defect chalcopyrite Ga₂MnSe₄ / DFT-LDA / E_f: -0.50 eV/atom
L12 Ni₃V / r2SCAN meta-GGA / E_f: -0.16 eV/atom
Pb₇S₅Se₂ (space group No. 166) / r2SCAN meta-GGA / E_f: -0.68 eV/atom
In₃HgF₃ (space group No. 11) / r2SCAN+rVV10 / E_f: -1.54 eV/atom